Computed values

CsAuAs in Cmce, no. 64 / DFT (r2SCAN) / unit-cell volume (24 atoms) 803.5 Å³
Pt2GaSi in P4/mmm, no. 123 / DFT-PBEsol / unit-cell volume (Z = 1) 57.95 Å³
Cr4AlInB4 in C2/m, no. 12 / DFT (LDA) / unit-cell volume 194.1 Å³ / number of atoms in the cell 20 / volume per atom 9.705 Å³
SrRuTeO6 in P312, no. 149 / MACE-MPA-0+D3(BJ) (machine-learned potential) / unit-cell volume 130.0 Å³ / number of atoms in the cell 9
Sc4AlN5 in I4/m, no. 87 / DFT-PBEsol / unit-cell volume 213.8 Å³ / number of atoms in the cell 20
InNiBi in F-43m, no. 216 / TM / unit-cell volume 253.7 Å³ / number of atoms in the cell 12
wurtzite InSb / PBE+D3(BJ) / unit-cell volume (Z = 2) 140.2 Å³
Mg8Ni3Mn2O13 in P1 / DFT (r2SCAN) / unit-cell volume (Z = 1) 246.0 Å³
Li3Ge in Cmmm, no. 65 / DFT-PBE / unit-cell volume 523.2 Å³ / number of atoms in the cell 32
HgVO3 in P-1, no. 2 / r²SCAN+rVV10 / unit-cell volume (Z = 2) 140.3 Å³
Mn2GeSe4 in I-42m, no. 121 / DFT-PBEsol (remark: not the ground state) / unit-cell volume 353.8 Å³ / number of atoms in the cell 14 / volume per atom 25.27 Å³
Ag6InO8(NO3) in Fmm2, no. 42 / DFT (r2SCAN) / unit-cell volume 969.0 Å³ / number of atoms in the cell 76
NdAuO3 in Pbcm, no. 57 / DFT (r2SCAN) / unit-cell volume (Z = 4) 290.2 Å³ / volume per atom 14.51 Å³
1T-VS2 / DFT (LDA) / unit-cell volume 46.58 Å³ / number of formula units Z 1
BaAgNiAl5 in C2/m, no. 12 / DFT (r2SCAN) / unit-cell volume (Z = 4) 622.3 Å³
PtAg in P63/mmc / TPSS / unit-cell volume (Z = 2) 63.96 Å³
AgNiCuAl in P4mm, no. 99 / DFT-PBEsol / unit-cell volume (Z = 1) 51.97 Å³ / volume per atom 12.99 Å³
TiIrO4 in P2_1/c, no. 14 / PBEsol+U / unit-cell volume 128.6 Å³ / number of atoms in the cell 12
B2 VRu / HSEsol (remark: doubtful: a missing or small moment may come from starting with too little spin, or none) / unit-cell volume 25.66 Å³ / number of formula units Z 1
LaInAl3 in I4mm, no. 107 / DFT (LDA) / unit-cell volume (10 atoms) 215.5 Å³
Hg2Zn3S3Se2 in R3m, no. 160 / PET-OMat-S (machine-learned potential) / unit-cell volume (hexagonal axes) 724.4 Å³ / number of atoms in the cell 30
Cu2CdSnSeS3 in Cm / r²SCAN+D3(BJ)+SOC / unit-cell volume (Z = 2) 345.7 Å³ / volume per atom 21.61 Å³
GaSe in Fm-3m, no. 225 / DFT (r2SCAN) / unit-cell volume (Z = 4) 163.7 Å³
HoMnO3 in P63cm / PBEsol, at 300 K with vibrations, on the crystal relaxed again in that / unit-cell volume (30 atoms) 362.1 Å³ / volume per atom 12.07 Å³
CsInBrF2 in Imm2, no. 44 / PET-MAD-S 1.6 (machine-learned potential) / unit-cell volume 531.0 Å³ / number of formula units Z 4
Tl4SnSBr4 in Pm, no. 6 / r²SCAN+rVV10 / unit-cell volume (Z = 1) 298.7 Å³ / volume per atom 29.87 Å³
trigonal Te in P3221 / DFT-PBEsol / unit-cell volume 96.08 Å³ / number of atoms in the cell 3
ScPt2Zn in Fmmm, no. 69 / hybrid DFT (HSE06) / unit-cell volume 251.0 Å³ / number of formula units Z 4
Co9S4 in I4/m, no. 87 / DFT (r2SCAN) / unit-cell volume 335.1 Å³ / number of formula units Z 2
AgTiO2 in P2/m, no. 10 / r²SCAN+U / unit-cell volume (80 atoms) 1038 Å³
Mn3V2O8 in Cmce / DFT (r2SCAN) / unit-cell volume (Z = 4) 605.3 Å³ / volume per atom 11.64 Å³
Zr2NbRh in P4/mmm / DFT (r2SCAN) / unit-cell volume 75.60 Å³ / number of atoms in the cell 4 / volume per atom 18.90 Å³